We ran PBEsol on Mo₄Al₃ (space group No. 69) and found that its electronic density of states near the Fermi level (within about 0.2 eV) is 0.556 states/eV per atom, its G_VRH is 86.90 GPa, its Hill Young's modulus EH is 227.6 GPa, its polycrystalline Poisson's ratio ν (Hill average) is 0.309, its longitudinal sound speed in the polycrystalline material is 6.546 km/s and its speed of sound (shear waves, polycrystal) is 3.440 km/s. When the (11-20) face of Pd₃Ge₄ (space group No. 166) (9.8-Å-thick slab) is calculated with PBEsol, the specific surface energy is 1.0 J m⁻². When Ca₃Pt₇Au₂ (space group No. 166) is calculated with r2SCAN, the interband imaginary permittivity ε″ at 0.5 eV is 76, the interband imaginary permittivity ε″ at 0.75 eV is 32, the interband imaginary permittivity ε″ at 1 eV is 38, the interband imaginary permittivity ε″ at 1.25 eV is 49, the interband imaginary permittivity ε″ at 1.5 eV is 36 and the interband imaginary permittivity ε″ at 2 eV is 22. We ran r2SCAN on melilite-type Gd₂Be₂GeO₇ and found that its r.m.s. amplitude of thermal vibration of O along the c-axis at T = 298 K is 0.071 angstrom and its rms displacement of O perpendicular to c at 298 K is 0.077 angstrom. We ran r2SCAN on the Fe 2p level in FeSbSe (space group No. 14) (reference: LaFePO, in space group 129) and found that its core-level binding energy referenced to the VBM is 706.69 eV, its core-level binding energy shift is -0.11 eV, its core-level shift in the initial-state approximation is -0.33 eV and its core-hole screening contribution to the binding energy shift is 0.22 eV. When the neutral manganese self-interstitial (Mnᵢ) in RbMnO₆I (space group No. 149) (supercell of 27 atoms) is calculated with PBEsol+U, the calculated max. energy gap near EF is 0.958 eV and the calculated energy gap between occupied and unoccupied states is 0.958 eV. When NiZn₈Ga₂ (space group No. 12) is calculated with r2SCAN, the Ni 3d partial density of states at the Fermi level per eV per Ni atom is 0.31, the Zn 3d partial density of states at the Fermi level per eV per Zn atom is 0.008, the Ga 4s partial density of states at the Fermi level per eV per Ga atom is 0.071 and the Ga 4p partial density of states at the Fermi level per eV per Ga atom is 0.33. We ran r2SCAN on BaCuInF₇ (space group No. 15) and found that its magnetic moment is 0.0 μB/atom. We ran r2SCAN+rVV10 on EuAl₂Se₄ (space group No. 66) (300 K) and found that its wavenumber below which vibrational modes carry 50% of the heat current is 44 cm^-1 and its wavenumber below which vibrational modes carry 90% of the heat current is 159 cm^-1. We ran r2SCAN on YPd4Si2 (space group P42/mnm) and found that its σ_abs/V for a small spherical nanoparticle in water at λ = 400–700 nm is 23 μm²/μm³ and its σ_abs/V for a small spherical nanoparticle in water at λ = 700–1350 nm is 5.1 μm²/μm³. We ran r2SCAN on Rh₃B (space group No. 63) and found that its enthalpy of formation is -0.2 eV per atom. We ran MACE-MPA-0 (machine-learned potential) on LaWO₄ (space group No. 65) and found that its G_VRH is 49.06 GPa, its Hill Young's modulus EH is 132.5 GPa, its polycrystalline Poisson's ratio ν (Hill average) is 0.350, its longitudinal sound speed in the polycrystalline material is 5.469 km/s, its speed of sound (shear waves, polycrystal) is 2.626 km/s and its Debye temperature (elastic) is 356.1 K.